First-principles data

crystal & symmetry & case & theory & remark & result & expt. \\
\hline
InBiPo & Pnma & - & r2SCAN+rVV10 & - & atomic volume 36.0 Å³ per atom & - \\
CsSnS3 & P-1 & - & r2SCAN+rVV10 & - & effective electron mass at 20° to the c direction 0.44 m_0; effective electron mass at 9° to the a direction 1.1 m_0; electron effective mass at 11° from the normal to the ac plane 3.2 m_0 & - \\
NdAuPb & P63/mmc & - & r2SCAN & - & density of states at the Fermi energy including spin-orbit interaction 0.36 per eV per atom & - \\
Cu2CdSiSe2S2 & C2 & at 300 K & r2SCAN & - & percentage ratio of third-order to harmonic forces under classical thermal sampling 21; percentage of the inverse lifetime of heat-carrying phonons due to four-phonon collisions 16; wave-like tunneling share of κ_L in percent 3 & - \\
C8H12CuN6O6 & P-1 & - & r2SCAN+rVV10 shifted to the HSE06 gap & - & refractive index extrapolated to infinite wavelength 1.74; ε_∞ 3.03; real part of the complex refractive index at 589 nm 1.79; long-wavelength birefringence 0.451; optical birefringence at 589 nm 0.506; Abbe value 19 & - \\
Sr3PtGa2 & Pnma & - & r2SCAN & - & calculated E_gap 0.00 eV & - \\
Tl2PbZrSe4 & C2/c & - & r2SCAN+rVV10 & - & effective electron mass at 31° to the a direction 0.25 m_0; electron mass parallel to the b-axis 0.35 m_0; electron m* at 31° relative to the a–b plane normal 0.56 m_0 & - \\
KTl2RuBr8 & P2/m & - & r2SCAN+rVV10 & - & DOS(E_F) 0.58 per eV per atom & - \\
NaCl-type thorium mononitride & - & on the r2SCAN structure & RPA & - & heat of formation -1.50 eV/atom & formation enthalpy -93.5 kcal/mol (single crystal, 298 K) \\
PdPtZn10 & C2/m & - & r2SCAN & - & atomic volume 13.9 Å³ per atom & - \\
hafnium orthosilicate & I41/amd & N–Y complex (NO–YHf) & HSE06 & N_O–Y_Hf(+4) may not be converged; the host may rearrange around N_O–Y_Hf(+4); shallow levels aren't counted & q_max (most positive stable charge) 4 e & - \\
Na4NbB3N6 & Im-3m & - & r2SCAN & - & heat of formation -0.84 eV/atom & - \\
ordered Y3Sn0.5Si0.5C & Fm-3m & - & HSE06 & - & atomic volume 22.6 Å³ per atom & - \\
CaIr2Zn2B & P4/mmm & - & r2SCAN & metallic, and in good metals electrons carry most of the heat & K/G 1.78; longitudinal elastic wave velocity (v_l) 5.03 km s⁻¹; transverse sound velocity 2.85 km s⁻¹; average sound speed v_avg 3.17 km s⁻¹; Debye characteristic temperature 376 K; theoretical minimum κ_L 0.95 W/(m·K) & - \\
lanthanum(III) molybdate & C2/c & - & r2SCAN+U & - & lattice thermal conductivity along the a axis at 300 K from the Boltzmann transport equation with r2SCAN+U 1.62 W/(m·K); lattice contribution to the thermal conductivity along b at 300 K (Peierls–Boltzmann equation, r2SCAN with a Hubbard U correction) 1.27 W/(m·K); r²SCAN+U Boltzmann transport lattice thermal conductivity κ_lat along [001] at 300 K 1.21 W/(m·K); largest eigenvalue of κ_lat (r2SCAN+U, phonon BTE, T = 300 K) 1.65 W/(m·K); phonon mean free path at 50% cumulative lattice thermal conductivity at 300 K (BTE, r2SCAN+U) 9.2 nm; average κ_L at 300 K without isotope scattering (r2SCAN+U, phonon BTE) 1.38 W/(m·K) & - \\
tetragonal dimolybdenum boride & - & - & r2SCAN & - & worst-axis ρ_0λ 8.73 ×10⁻¹⁶ Ω m² & - \\
NaGe3P3 & Pmc21 & (010) surface plane, NaP-terminated, with Ge beneath & r2SCAN & - & perpendicular relaxation of the outermost sodium atoms away from the slab's central plane -0.35 Å; perpendicular relaxation of the outermost phosphorus atoms away from the slab's central plane 0.14 Å & - \\
Mg2PtAl3 & P63/mmc & - & r2SCAN & - & L* value 84; a* coordinate in CIELAB color space -2; CIE b* 0.00; C* 2 & - \\
SrSn3 & R-3m & (0001) surface plane, Sr-terminated, with 3 Sn beneath & r2SCAN & - & isotropic part of the surface stress tensor (positive for tension) 0.0 N/m & - \\
Y2TiS5 & Pnma & - & r2SCAN shifted to the HSE06 gap & - & refractive index extrapolated to infinite wavelength 3.01; ε_∞ 9.03; real part of the complex refractive index at 589 nm 3.59; long-wavelength birefringence 0.169; optical birefringence at 589 nm 0.480; photon energy at which the direct absorption coefficient reaches 1 μm⁻¹ 1.88 eV & - \\
LiCo(CO3)2·4H2O & Cc & - & r2SCAN+U+rVV10 & - & ΔE_hull 29 meV/atom; calculated density 1.96 g cm⁻³ & - \\
single-layer GeS in contact with CoSi2 (110) & - & - & r2SCAN+rVV10 & the sheet didn't stay whole & unrelaxed separation energy per unit area 1.876 J/m2; interfacial separation d_int 2.251 Å; work function Φ of the contact 4.985 eV; vacuum-level shift ΔE_vac upon sheet adsorption -0.251 eV & - \\
V3W & P4/mmm & - & r2SCAN & - & Im ε_inter at ħω = 0.5 eV 108; Im ε_inter at ħω = 0.75 eV 35; Im ε_inter at ħω = 1 eV 20; Im ε_inter at ħω = 1.25 eV 19; Im ε_inter at ħω = 1.5 eV 21; Im ε_inter at ħω = 2 eV 22 & - \\
Pt3Ga7 & Im-3m & Ga_Pt + Pt_Ga antisite pair, charge: 0 & r2SCAN & - & formation energy of a pair of neighbouring anti-site defects 1.98 eV & - \\